formula; space group; theory; static permittivity
Ba4PCl5; Immm; r2SCAN; 9.4